First-principles data

r²SCAN run on KSn(SO4)F [P-1], 119Sn Mössbauer spectrum finished: Sn isomer shift relative to CaSnO3 or SnO2 = 3.65 mm/s, QS(Sn) = 2.01 mm/s, EFG Vzz (Sn) = -24.0 ×10²¹ V/m², EFG asymmetry (Sn) = 0.21
r²SCAN run on Sr2Ag3Sn intermetallic [Cm], 119Sn Mössbauer spectrum finished: Sn isomer shift relative to CaSnO3 or SnO2 = 1.91 mm/s, QS(Sn) = -0.57 mm/s, EFG Vzz (Sn) = 6.81 ×10²¹ V/m², EFG asymmetry (Sn) = 0.13
r²SCAN run on Na2Y2SnS6 (sodium yttrium tin sulfide) [C2/m], 119Sn Mössbauer spectrum finished: Sn isomer shift relative to CaSnO3 or SnO2 = 1.08 mm/s, QS(Sn) = 0.53 mm/s, EFG Vzz (Sn) = -6.37 ×10²¹ V/m², EFG asymmetry (Sn) = 0.10
r²SCAN run on paraelectric tin hexathiohypodiphosphate, 119Sn Mössbauer spectrum finished: Sn isomer shift relative to CaSnO3 or SnO2 = 3.83 mm/s, QS(Sn) = 0.88 mm/s, EFG Vzz (Sn) = -10.1 ×10²¹ V/m², EFG asymmetry (Sn) = 0.55
r²SCAN run on Au3AlSn intermetallic [C2/m], 119Sn Mössbauer spectrum finished: Sn isomer shift relative to CaSnO3 or SnO2 = 2.32 mm/s, QS(Sn) = 0.39 mm/s, EFG Vzz (Sn) = -4.73 ×10²¹ V/m², EFG asymmetry (Sn) = 0.11
r²SCAN run on YRh4Sn [F-43m], 119Sn Mössbauer spectrum finished: Sn isomer shift relative to CaSnO3 or SnO2 = 1.91 mm/s, QS(Sn) = 0.00 mm/s
r²SCAN run on La5Sn3I (lanthanum tin iodide) [P6_3/mcm], 119Sn Mössbauer spectrum finished: Sn isomer shift relative to CaSnO3 or SnO2 = 1.88 mm/s, QS(Sn) = -0.68 mm/s, EFG Vzz (Sn) = 8.22 ×10²¹ V/m², EFG asymmetry (Sn) = 0.11
r²SCAN run on La8FeSn2 intermetallic [C2/m], 119Sn Mössbauer spectrum finished: Sn isomer shift relative to CaSnO3 or SnO2 = 1.81 mm/s, QS(Sn) = 0.39 mm/s, EFG Vzz (Sn) = -4.23 ×10²¹ V/m², EFG asymmetry (Sn) = 0.85